First-principles data

derived from AMSET without the carriers' screening of phonons (r2SCAN's bands fitted to HSE06's, with spin-orbit coupling), and from the phonons' Boltzmann equation (r2SCAN) gives In5P3S3 (Cm) (temperature: 300) an n-type zT_max at 900 K with κ_lat extrapolated from 300 K of 0.162.